Simulation summary

According to r2SCAN+rVV10, As2OS2 (P1, #1) has a S_vib(50 K) of 22.5 J/(mol K), a S_vib(100 K) of 54.5 J/(mol K), a S_vib(200 K) of 108.5 J/(mol K), a S_vib(298 K) of 149.0 J/(mol K), a S_vib(600 K) of 229.0 J/(mol K) and a S_vib(1000 K) of 291.0 J/(mol K). At the r²SCAN level, double perovskite Sr2SmSbO6 shows a S_vib(50 K) of 18 J/(mol K), a S_vib(100 K) of 67 J/(mol K), a S_vib(200 K) of 161 J/(mol K), a S_vib(298 K) of 235 J/(mol K), a S_vib(600 K) of 390 J/(mol K) and a S_vib(1000 K) of 513 J/(mol K).